Simulation summary

Crystal  Symmetry  Functional  K0 [GPa]
rhombohedral niobium(IV) telluride  R3m, no. 160  r²SCAN+D4  30